Calculated properties

We ran r²SCAN+U on the (001) surface of Ag2 Ni2 O6 Te1 (C2/m) (terminated by a half-occupied layer of Ag, with 3 O beneath, from the bulk band edges) and found that its E$_{vac}$ − E$_{CBM}$ is 2.84 eV.
When Ti(PO4)F (C2/c) is calculated with DFT-r2SCAN, the hole effective mass at 13° from the a axis is 3.8 mₑ, the hole eff. mass (b direction) is 3.9 mₑ and the valence-band hole effective mass at an angle of 13° to the reciprocal axis c* is 12 mₑ.
We ran r²SCAN+rVV10 on H6 N2 Se4 Zn1 (P2$_1$) and found that its zz component of the Zn electric-field-gradient tensor in its principal axis system is 1.73 ×10²¹ V/m², its Zn-site field-gradient asymmetry parameter is 0.48, its magnitude of e²qQ/h at the Zn site is 5.12 MHz and its highest nuclear quadrupole resonance frequency of zinc is 1.47 MHz.
When Li2Pd3O4 (Immm) is calculated with r²SCAN with spin–orbit coupling, the spin-orbit-induced spin splitting in the valence band is 0.00 meV, the valence-band spin-splitting strength α$_v$ is 0.00 eV Å, the conduction band spin-splitting energy is 0.00 meV and the conduction-band spin-splitting coefficient α is 0.00 eV Å.
When Cu1 Ga1 S1 Te1 (Cc) (temperature: 300 K) is calculated with DFT-r2SCAN, the κ$_{ph}$ is 8.0 W/(m·K), the k$_L$ (no isotope scattering) is 8.1 W/(m·K), the lattice thermal conductivity at a grain size of 100 nm is 3.4 W/(m·K), the lattice thermal diffusivity (D$_{lat}$) is 4.7 mm²/s, the isochoric heat capacity per unit volume is 1.71 MJ/(m³ K) and the heat-capacity-weighted phonon–phonon linewidth in per cent of frequency is 1.9.
When Ag1 F5 Ir1 (C2/c) is calculated with r²SCAN shifted to the HSE06 gap, the static index of refraction (electronic only) is 1.88, the ion-clamped dielectric constant is 3.55, the refractive index at 589 nm is 2.36, the long-wavelength Δn is 0.223, the Δn at 589 nm is 0.865 and the direct absorption edge (α = 1 μm⁻¹) is 2.01 eV.
When Ba2 Mn1 O3 (C2/c) is calculated with r²SCAN+U, the minimum Mn–O interatomic distance is 2.02 Å and the minimum Ba–O interatomic distance is 2.67 Å.
When B2 C2 Nb3 (R$\bar{3}$m) (spin-orbit: if heavy) is calculated with anisotropic Eliashberg theory in r²SCAN, the T$_c$ (anisotropic Eliashberg, r2SCAN, any SOC correction included) is 4.4 K.